Simulation summary

Calculations on MoNb2O8 [No. 35] with SCAN (remark: doubtful: it includes the strain energy of another functional's geometry) yield an E_form of -2.64 eV/atom.
Calculations on CoV3Hf2 [No. 166] with MS0 yield a density of states within about 0.2 eV of the Fermi energy of 0.733 states/eV per atom.
With r2SCAN, we obtain for Ga6Cu4Sr [No. 187] a reflectance at a wavelength of 450 nm of 70 %, a reflectance at a wavelength of 550 nm of 69 %, a reflectance at a wavelength of 633 nm of 72 % and a reflectance at a wavelength of 650 nm of 72 %.
Calculations on a-Al0.72Si0.23Y0.05O1.615 with HSE06 (remark: a learned potential made the glass) yield a computed gap with tail states of 5.395 eV.
Calculations on F on the Se site in AgBaSeF [No. 129] (growth conditions giving the lowest defect formation energy) with r²SCAN with HSE06 band edges (remark: further charges may be stable) yield a formation energy E_f of the defect with charge +1 for a Fermi level at the top of the valence band of 0.84 eV, a formation energy E_f of the defect with charge 0 for a Fermi level at the top of the valence band of 2.08 eV and a formation energy E_f of the defect with charge -1 for a Fermi level at the top of the valence band of 3.19 eV.
With HSE06 + spin-orbit coupling, we obtain for holes in Sr2Zn2O2TeSe [P3m1] a Seebeck coefficient at 300 K and a carrier concentration of 1e+18 cm⁻³ of 420 uV/K, a Seebeck coefficient at 300 K and a carrier concentration of 1e+19 cm⁻³ of 222 uV/K and a Seebeck coefficient at 300 K and a carrier concentration of 1e+20 cm⁻³ of 51 uV/K.
Calculations on Ba3Ge4 [No. 71] (under 6 GPa pressure) with N12 yield a density of states within about 0.2 eV of the Fermi energy of 0.574 states/eV per atom.
With HSE06, we obtain for tetragonal Si3Ge(110) [diamond structure (100)] on tetragonal ZnSiAs2(100), lattice match 3 (remark: not checked against measurements) a band offset VBM(Si3Ge) − VBM(ZnSiAs2) of -0.07 eV and a band offset CBM(Si3Ge) − CBM(ZnSiAs2) of -0.93 eV.
With r²SCAN+rVV10, we obtain for C8H24Ge4MnN2S10 [I-4] a rate of change of the band gap with pressure of -71.9 meV/GPa, a computed hydrostatic deformation potential of the gap (dE_g/dlnV) of 1.30 eV, a computed logarithmic volume derivative of the minimum direct bandgap of 1.34 eV, a slope of ln(magnetic moment) vs. ln(volume) of 0.02 and a bulk modulus B of 18.1 GPa.
With r2SCAN, we obtain for Ce7Pt3 [P63mc] an E_form of -0.74 eV/atom.
With r2SCAN, we obtain for Ra2NpO10P2 [No. 12] a ΔE to next VB (same spin) of 0.65 eV and an energy offset to the valence-band maximum of the other spin channel of 0.66 eV.
Calculations on PbCsH3 [No. 160] with HSE06 with spin-orbit coupling yield a CBM spin splitting (HSE06) of 719 meV, a HSE06 k-linear spin-splitting coefficient at the CBM of 2.80 eV Å, a HSE06 Rashba fraction of the CBM spin texture of 100 %, a single-axis share of the spin texture at the conduction band minimum in HSE06 of 50 %, a HSE06 overall share of conduction-band-edge spins along a single axis of 50 % and a valley splitting Δ_v of the valence band edge at the HSE06 level of 0.000 meV.
With HSE06+D3, we obtain for Al2CaS4 [No. 166] ([1-100], [0001] shear strain component = +3%) a lowest q = 0 optical phonon frequency ν_opt (minus sign if imaginary) of 52.23 cm-1.
With r²SCAN+U+rVV10, we obtain for TcCu2KCl8 [No. 2] a per-atom electron population of the occupied Cl(3p) states of 5.5 and an occupied Cl 3p band centre relative to the VBM of -2.90 eV.
With PBEsol+DMFT at 600 K with a fixed double counting, paramagnetic, we obtain for Mn4YLu [No. 119] (double counting: fixed, bands: pbesol, kelvin: 600) a DMFT gap in the paramagnetic phase of 0.0 eV, a m*/m_band (DMFT) of 2.64, a Sommerfeld parameter γ per f.u. in dynamical mean-field theory (DMFT) of 59.7 mJ/(mol K²), a largest long-lived local moment along one axis in paramagnetic DMFT of 1.35 μ_B and a largest equal-time local moment ⟨m_z²⟩^(1/2) from dynamical mean-field theory (DMFT) of 2.47 μ_B.
Calculations on RhSbP (001) [No. 14] (outermost layer Sb, subsurface P, from the bulk band edges) with HSE06 yield a surface electron affinity (EA) of 4.26 eV.